Simulation summary

Within PET-OMat-S (machine-learned potential), orthorhombic Hg4S3Te (Pmn21, No. 31) is found to have a V/N of 29.3 Å3/atom.